First-principles data

## rhombohedral Sc-Mg-Pd-Sn compound ScMgPd4Sn2 (space group R-3m)
r²SCAN results
remark: metallic, and in good metals electrons carry most of the heat
ratio of bulk modulus to shear modulus: 3.36
P-wave velocity VP: 4.52 km/s
transverse wave speed cT: 2.09 km/s
average sound velocity: 2.35 km/s
Debye temperature θD: 272 K
amorphous limit of the lattice thermal conductivity: 0.73 W m-1 K-1

## orthorhombic SiSe2(100)/β-K2SO4(100) junction
r2SCAN+rVV10 with HSE06 band edges results
valence band offset Ev(SiSe2) − Ev(K2SO4): 0.597 eV
conduction band offset Ec(SiSe2) − Ec(K2SO4): -4.33 eV

## α-quartz GeO2, interstitial H
PBE0 results
remark: the host may rearrange around H_i(-1)
(-/+) thermodynamic transition level above the valence band edge: 5.19 eV

## orthorhombic Pb3S2Se (space group Immm), (100)-oriented surface, 10.5 Å slab
LAK results
remark: doubtful: it includes the strain energy of another functional's geometry
surface formation energy: 0.50 J/m^2

## monoclinic cesium magnesium potassium telluride (CsMgKTe2) (space group C2/m)
HSE results
enthalpy of formation: -1.13 eV atom⁻¹

## BaNbTeO6 (space group P-31c)
r²SCAN results
bare intraband plasma frequency ħω_p: 1.86 eV
smallest eigenvalue of the unscreened plasma frequency tensor: 0.25 eV
position of the lowest plasmon resonance: 0.93 eV
interband threshold energy Eib: 1.56 eV
above-plasmon transparency window width: 0.63 eV
solar absorptance at zero transmittance: 81 %

## hexagonal rubidium scandium thallium selenide (RbSc2TlSe4) (space group P-6m2)
HSE results
electron effective mass: 0.77 m₀

## monoclinic Ba-Sr-Ca compound BaSr6Ca (space group C2/m)
r²SCAN results
atomisation energy per atom: 1.84 eV atom⁻¹
ρ_calc: 2.61 g cm⁻³

## monoclinic SnCaC4N4S4 (space group C2)
r²SCAN results
electron effective mass: 0.79 m₀

## orthorhombic cesium zinc aluminum fluoride (CsZnAlF6) (space group Imma)
r²SCAN results
distance to the convex hull: 0.0 meV per atom
atomisation energy per atom: 4.56 eV atom⁻¹
ρ_calc: 4.34 g cm⁻³

## monoclinic lithium iridium fluoride (Li3IrF7) (space group Cm)
r²SCAN results
magnetization M: 0.09 μB per atom

## tetragonal Hf-Mg-Ti-Bi compound HfMgTi2Bi2 (space group I4mm)
DFT-LDA results
remark: doubtful: it includes the strain energy of another functional's geometry
enthalpy of formation: -0.20 eV atom⁻¹

## rhombohedral Sc-Zr-Al compound Sc4ZrAl2 (space group R-3m)
r²SCAN results
bulk elastic modulus: 70 GPa

## FeMo2Se4 (space group P-1)
r²SCAN results
modulus of rigidity: 32.2 GPa
modulus of elasticity: 79.8 GPa
Poisson's ratio (μ): 0.24
ρ_calc: 6.41 g cm⁻³
inverse volume compressibility: 50.4 GPa
universal anisotropy factor AU: 1.8

## gallium arsenide (GaAs), As-on-Ga antisite defect
r²SCAN results
(+/2+) thermodynamic transition level above the valence band edge: 0.20 eV
(0/+) thermodynamic transition level above the valence band edge: 0.60 eV

## BaYS2F (space group P4/mmm)
r2SCAN + SOC results
valence-band spin splitting Δv: 0.00 meV
coefficient α of the SOC-induced valence-band spin splitting: 0.00 eV Å
CB spin splitting: 0.00 meV
conduction-band spin-splitting constant α: 0.00 eV Å

## CaY2Cu2Al7 (space group R-3m)
r²SCAN results
imaginary part of the interband dielectric function at 3 eV: 15
imaginary part of the interband dielectric function at 5 eV: 6.2

## amorphous tantalum hafnium titanium zirconium oxide (Ta0.39Hf0.31Ti0.21Zr0.09O2.195)
r2SCAN with HSE06's shift results
remark: a learned potential made the glass
theoretical Tauc gap energy ET: 4.517 eV
index of refraction at 633 nm: 2.149

## tetragonal Sc-Pd-In compound ScPd14In (space group P4/mmm)
r²SCAN results
Pd–Pd nearest-neighbor distance: 2.78 Å
minimum palladium–indium bond distance d_min: 2.79 Å
minimum scandium–palladium bond distance d_min: 2.79 Å

## amorphous Si62C15H12N11 at 2.152 g/cm³
r2SCAN+rVV10 results
remark: a learned potential made the glass
modulus of elasticity: 109 GPa
bond length averaged over all bonds: 2.095 Å
formation energy E_f: 0.0427 eV atom⁻¹
P: -4.0 GPa

## rhombohedral thallium platinum fluoride (TlPtF6) (space group R-3)
r²SCAN results
electron effective mass mn* (density of states): 5.6 m₀
Nc at 300 K: 3.3e+20 cm^-3
energy separation to the next conduction band: 1.26 eV
hole mass: 28 m₀
density-of-states mass md* for holes: 24 m₀
NV (300 K): 3e+21 cm^-3

## SrBeAsH (space group P4/nmm), neutral H interstitial, 32-atom cell, from the pure elements
LAK results
remark: doubtful: it includes the strain energy of another functional's geometry
E_form: 1.97 eV

## cubic barium platinum oxide (Ba3PtO) (space group Pm-3m)
r2SCAN+rVV10 results
magnetization M: 0.00 μB per atom

## tetragonal AlAgSiTe4 (space group I-4)
r2SCAN+rVV10 and r2SCAN results
dominant Raman mode frequency: 91 cm⁻¹
% of total integrated Raman intensity in the dominant peak: 26
Raman scattering efficiency of the most intense mode: 5400 ×10⁻⁹ per cm per sr
spectrally integrated Raman efficiency (all bands): 21000 ×10⁻⁹ per cm per sr
average electronic contribution to the dielectric constant: 8.69

## monoclinic bismuth copper tin selenide (BiCuSnSe3) (space group P2_1/m)
r2SCAN+rVV10 results
normalized first moment of the occupied Sn 5s projected density of states about the VBM: -6.08 eV
Sn 5p electron count per atom (filled states): 1.7
Se 4p electron count per atom (filled states): 4.6
normalized first moment of the occupied Se 4p projected density of states about the VBM: -3.00 eV

## rhombohedral strontium titanium oxide (SrTiO3) (space group R-3c), interstitial O, in the growth limit that most favours this defect
r2SCAN with HSE06 band edges results
remark: further charges may be stable; By its imaginary polar vibration the perfect crystal would distort at 0 K, and these numbers are for the undistorted form
defect formation enthalpy with the Fermi energy at midgap: 2.81 eV

## cubic perovskite NiTlF3, -2% equibiaxial strain in (110)
r2SCAN+rVV10 results
magnetization M: 0.00 μB per atom
experiment: unstrained NiTlF3 (6H, P63/mmc): saturation moment per atom 0.084 μB (77 K)

## CsPN2 (space group Fd-3m)
GGA-PBEsol results
electron effective mass: 0.42 m₀

## orthorhombic lutetium yttrium chromium oxide (LuYCr2O8) (space group F222)
r2SCAN+U results
enthalpy of formation: -2.77 eV atom⁻¹

## monoclinic Ga2Ag2GeO6 (space group C2/m)
r²SCAN results
volume per atom: 12.6 Å³/atom

## hexagonal Hf-Be compound HfBe5 (space group P6/mmm)
r²SCAN results
bare intraband plasma frequency ħω_p: 3.85 eV
position of the lowest plasmon resonance: 18.70 eV
solar absorptance at zero transmittance: 47 %
visible transmittance T_vis at a film thickness of 10 nm: 25 %
width of the photon-energy range with hyperbolic dispersion: 0.00 eV
mean interband ε″ (800–2500 nm): 27

## CeSc3(BO3)4 (space group R32)
HSE results
maximum magnitude of the atomic-sphere moment μ(Ce): 0.95 Bohr magnetons